Simulation summary

r2SCAN meta-GGA predicts that Ga2Zn3Se6 (R3) has a bulk-to-shear modulus ratio of 1.76, a longitudinal wave velocity of 3.99 km s⁻¹, a shear-wave speed c_s of 2.27 km s⁻¹, a Debye velocity of 2.52 km s⁻¹, a Debye temperature θ_D of 260 K and an amorphous limit of the lattice thermal conductivity of 0.57 W/mK.